Calculations on NaGdRhH6 (space group F-43m) with DFT (r2SCAN) yield a shortest Rh–H distance of 1.70 Å, a shortest Gd–H distance of 2.50 Å and a shortest Na–H distance of 2.50 Å. Calculations on AgCuOS (space group P21/m) with DFT (r2SCAN) yield a shortest Cu–O distance of 1.90 Å, a shortest Cu–S distance of 2.36 Å and a shortest Ag–S distance of 2.60 Å. Calculations on Y2Ti2O7 (space group Cmc21) with DFT (r2SCAN) yield a shortest Ti–O distance of 1.74 Å and a shortest Y–O distance of 2.25 Å. With DFT (r2SCAN), we obtain for TlAgCd2F8 (space group Pmmm) a shortest Tl–F distance of 2.21 Å, a shortest Cd–F distance of 2.25 Å and a shortest Ag–F distance of 2.43 Å.